First-principles data

Compound; Space group; Theory; Result; experimental value
lanthanum silver tin selenide LaAgSn2Se4; P2/m, No. 10; r2SCAN+rVV10; "shear modulus 22.9 GPa; Young's modulus 60.7 GPa; Poisson ratio 0.33; density 6.22 g/cm³; hydrostatic bulk modulus 57.0 GPa; universal anisotropy index 1.5"; -
neptunium oxide Np2O5; P2/c, No. 13; r2SCAN+U; "energy above hull 0.0 meV/atom; density 8.09 g/cm³"; density = 8.18 g/cm³ (monoclinic)